First-principles data

Task: estimate the r²SCAN with HSE06 band edges result for the largely disordered Pb<sub>3</sub>Ir/a-Al<sub>2</sub>O<sub>3</sub> interface, interfacial oxygen 4.5 nm⁻² (remark: a learned potential made the glass; doubtful).
Answer: p-type barrier height 3.591 eV

Q: What does hybrid DFT (HSE06) give for In at a substitutional site in diamond cubic silicon (space group Fd-3m, No. 227)?
A: The total magnetisation (charge state 0) is 1 μB and the total magnetisation (charge state -1) is 0 μB.

Q: What does a dielectric-dependent hybrid with spin–orbit coupling give for the La<sub>0.5</sub>Y<sub>0.5</sub>ScO<sub>3</sub>–LaAl<sub>0.5</sub>Sc<sub>0.5</sub>O<sub>3</sub> heterointerface, strained to La<sub>0.5</sub>Y<sub>0.5</sub>ScO<sub>3</sub> (001)?
A: The valence band offset E<sub>v</sub>(first layer) − E<sub>v</sub>(second layer) is -0.024 eV, the theoretical band gap E<sub>g</sub> of the first layer is 6.313 eV and the theoretical band gap E<sub>g</sub> of the second layer is 6.240 eV.

Task: estimate the hybrid DFT (HSE06) result for C5H8F4N2O (space group C2/c).
Answer: theoretical smallest valence-to-conduction band separation at the same k-point 6.42 eV and theoretical band gap with SOC 6.41 eV

Task: estimate the OFR2 result for TlAlS<sub>2</sub> (space group I-4m2, No. 119).
Answer: V/N 23 Å³ per atom

Q: What does DFT (r2SCAN) give for NbZnGa<sub>2</sub> (space group P4/mmm, No. 123)?
A: The σ<sub>abs</sub>/V for a small spherical nanoparticle in water at λ = 400–700 nm is 15 μm²/μm³ and the σ<sub>abs</sub>/V for a small spherical nanoparticle in water at λ = 700–1350 nm is 7.1 μm²/μm³.

Q: What does HLE17 give for Rb2CuAuCl2Br4 (space group I4/mmm) (at 1.5 GPa)?
A: The theoretical band gap is 0.5 eV.

Task: estimate the r²SCAN, from the optical spectrum result for Ti<sub>6</sub>SiC<sub>4</sub> (space group Cmcm, No. 63).
Answer: intraband plasma energy ħω_p 2.98 eV

Q: What does DFT (r2SCAN) give for La<sub>2</sub>GeN (space group Cmcm, No. 63)?
A: The bulk modulus is 77 GPa.

Task: estimate the r²SCAN+rVV10 result for tetragonal HfSiS(001) on a layered LiNbO<sub>2</sub>(0001) substrate (remark: this method failed a lab check: work of separation).
Answer: work of separation 0.781 J m-2

Task: estimate the r²SCAN+rVV10 result for Cmcm YSi(010) on Pmn21 Cu2CdSiS4(010).
Answer: minimum interfacial distance 2.26 angstrom and interface dipole Δ -1.64 eV

Task: estimate the PET-OMAD-S (machine-learned potential) result for CaLaAlGaSi<sub>2</sub> (space group C2/m, No. 12).
Answer: aggregate shear-wave velocity V<sub>S</sub> 3.030 km s⁻¹ and elastic-constant Debye temperature T<sub>D</sub> 358.6 K